{"compound": "cubic dititanium carbide", "method": "DFT-LDA", "cell volume V (48 atoms) [Å³]": 607.7}